compound & space group & method & result \\
\hline
cubic CuCr₄VSe₈ & F4̄3m & r2SCAN & energy above the convex hull 19 meV/atom; atomisation energy per atom 3.85 eV/atom; volumetric mass density 5.46 g cm⁻³ \\
tetragonal CaBeF₄ (calcium fluoroberyllate) & I4₁/amd & r2SCAN & energy above the convex hull 0.0 meV/atom; atomisation energy per atom 5.47 eV/atom; volumetric mass density 2.89 g cm⁻³ \\
trigonal CsPbPuI₆ & P312 & r²SCAN+rVV10 & energy above the convex hull 44 meV/atom; atomisation energy per atom 3.06 eV/atom; volumetric mass density 4.90 g cm⁻³; E_form (SOC) -1.197 eV/atom \\
monoclinic C₆H₈N₂O₆ & C2/c & r²SCAN+rVV10 & energy above the convex hull 180 meV/atom; atomisation energy per atom 4.80 eV/atom; volumetric mass density 1.80 g cm⁻³ \\